DFT results

Calculations on Al3Ir on amorphous HfSiO4 with r2SCAN with HSE06 band edges (remark: a learned potential made the glass; doubtful) yield a hole barrier of 4.857 eV.